Calculated properties

Crystal & Symmetry & Theory & Remark & Total spin moment [μB per formula unit] \\
\hline
Mg2CaSe3 & P-3m1 & r2SCAN+rVV10 & - & 0.00 \\
CoRu & R-3m & PBE & another spin order may be lower & 0.96 \\
NaLiScMnSe4 & P2/m & r2SCAN+rVV10 & another spin order may be lower & 4.00 \\
NbKTeO6 & Ima2 & HSE06 & - & 0.00 \\
BSF & P-3m1 & rev-vdW-DF2 & - & 0.00 \\
SnCoGd3 & Pm-3m & PBEsol & another spin order may be lower & 21.56 \\
SnCd7Ag16Si8Se24S8 & Cm & HSEsol & - & 0.00 \\
Zr2CuSi2 & C2/m & r2SCAN & - & 0.00 \\
ZnNi9Ta2 & R-3m & r2SCAN & - & 0.00 \\
MgCdS4C4N4 & I-4 & r2SCAN & - & 0.00 \\
CoScCa3O6 & R-3c & PBE+U & - & 0.00 \\
Ir2MnTi & Fm-3m & r2SCAN & - & 4.93 \\